With r2SCAN, we obtain for LaNi2Sn (Pmma) a NN Ni–Ni separation of 2.54 Å, a nearest-neighbour bond length d(Ni–Sn) of 2.58 Å and a nearest-neighbour bond length d(La–Ni) of 2.70 Å. Calculations on InMo3Se3 (P6_3/m) with r2SCAN+rVV10 yield a nearest-neighbour bond length d(Mo–Se) of 2.62 Å and a nearest-neighbour bond length d(In–Se) of 3.36 Å. With r2SCAN+U, we obtain for Cs2Fe2P3O8F7 (Aea2) a nearest-neighbour bond length d(P–O) of 1.48 Å, a nearest-neighbour bond length d(P–F) of 1.55 Å, a nearest-neighbour bond length d(Fe–F) of 1.87 Å and a nearest-neighbour bond length d(Cs–F) of 3.07 Å. Calculations on CrSnGeO6 (P4_2nm) with r2SCAN+U yield a nearest-neighbour bond length d(Ge–O) of 1.89 Å, a nearest-neighbour bond length d(Cr–O) of 1.91 Å and a nearest-neighbour bond length d(Sn–O) of 2.03 Å. Calculations on RbCrVS3 (P21/m) with r2SCAN yield a nearest-neighbour bond length d(V–S) of 2.35 Å, a nearest-neighbour bond length d(Cr–S) of 2.40 Å and a nearest-neighbour bond length d(Rb–S) of 3.28 Å. With r2SCAN+rVV10, we obtain for Ga4SnTe7 (Pc) a nearest-neighbour bond length d(Ga–Te) of 2.57 Å and a nearest-neighbour bond length d(Sn–Te) of 2.96 Å. With r2SCAN+rVV10, we obtain for Tl3YCl6 (C2) a nearest-neighbour bond length d(Y–Cl) of 2.64 Å and a nearest-neighbour bond length d(Tl–Cl) of 3.08 Å. With r2SCAN, we obtain for VMo2Ir3 (Pmmm) a NN Ir–Ir separation of 2.68 Å, a nearest-neighbour bond length d(V–Ir) of 2.71 Å, a nearest-neighbour bond length d(V–Mo) of 2.72 Å and a nearest-neighbour bond length d(Mo–Ir) of 2.73 Å. Calculations on TaNb2Mo3 (P4/mmm) with r2SCAN yield a nearest-neighbour bond length d(Nb–Mo) of 2.78 Å and a nearest-neighbour bond length d(Ta–Mo) of 2.79 Å. With r2SCAN, we obtain for TaRhIrPd (Pmmm) a nearest-neighbour bond length d(Rh–Pd) of 2.73 Å and a nearest-neighbour bond length d(Ta–Ir) of 2.73 Å. With r2SCAN+U, we obtain for CrRhTaO6 (P4_2nm) a nearest-neighbour bond length d(Cr–O) of 1.94 Å, a nearest-neighbour bond length d(Ta–O) of 1.96 Å and a nearest-neighbour bond length d(Rh–O) of 1.98 Å. Calculations on Rb3SmP2S8 (P2_1) with r2SCAN+rVV10 yield a nearest-neighbour bond length d(P–S) of 2.01 Å, a nearest-neighbour bond length d(Sm–S) of 2.85 Å and a nearest-neighbour bond length d(Rb–S) of 3.27 Å.